Computed values

| Crystal | Symmetry | System | Functional | Remark | Calculated band gap [eV] | expt. |
|---|---|---|---|---|---|---|
| CsLiZnTe2 | I-4m2 | - | r2SCAN+rVV10 | - | 2.1 | - |
| monoclinic CoPt2Ni | P2/m | under biaxial strain of +2.4% in the (001) plane, other dimensions fixed | LAK | - | 0.0 | - |
| monoclinic C14H20CuF12N2O2 | P2/c | under 1.5 GPa | rVV10 | - | 0.9 | - |
| rhombohedral ZnGeS2 | R3m | constrained to the ZnGeSe2 lattice | HSE06 hybrid DFT | - | 1.9 | - |
| monoclinic C10H12CdO8 | C2/c | - | HSE06 hybrid DFT | - | 4.6 | - |
| CdSnSBr2 | Cmcm | - | HSE06 hybrid DFT | - | 3.0 | CdSnSBr2 (orthorhombic): band gap 2.72 eV |
| C7H4BrN3O2 | P21/c | - | HSE06 hybrid DFT | - | 2.6 | - |
| MgHg3Se4 | Pm-3m | - | HSE06 hybrid DFT | - | 0.0 | - |
| monoclinic NaTaI6 | C2/m | biaxial ε∥ = -1%, (010) plane | HSE06+D3 | - | 1.7 | - |
| TlTmGeCl6 | P312 | - | HSE06 hybrid DFT | 4f levels left out | 4.6 | - |
| rhombohedral Ba4PoO6 | R-3c | - | r2SCAN meta-GGA | - | 2.2 | - |
| Sr2CuAuSb2 | P-6m2 | - | HSE06 hybrid DFT | - | 0.2 | - |
| trigonal SnTiPtSe6 | P-31m | - | rev-vdW-DF2 | - | 0.0 | - |
| monoclinic K2Li2HfS4 | C2/m | - | HSE06 hybrid DFT | - | 2.4 | - |
| cubic V2MoCr | Fm-3m | - | HSEsol | - | 0.0 | - |
| LiNpF4 | C2/c | - | HSE06 hybrid DFT | - | 4.0 | - |
| trigonal NiGeSbO6 | P-31c | - | HSE06 hybrid DFT | - | 0.9 | - |
| triclinic Zr4ZnCdO | P-1 | - | MS1 | - | 0.0 | - |
| cubic AlIn3N4 | P-43m | - | HSE06 hybrid DFT | - | 1.5 | - |
| monoclinic CsMoBr6 | C2/c | - | r2SCAN+U+rVV10 | - | 0.3 | - |
| trigonal Rb3MnGe2Br9 | P-3m1 | - | HSE06 hybrid DFT | - | 2.4 | - |
| elpasolite Rb2NaAlF6 | - | - | G0W0 with spin-orbit coupling | - | 12.2 | - |
| orthorhombic Ba2BiInSe5 | Cmc2_1 | - | r2SCAN meta-GGA | - | 1.4 | band gap 1.4 eV |
| trigonal YCoBr | P-3m1 | - | HSE06 hybrid DFT | - | 0.0 | - |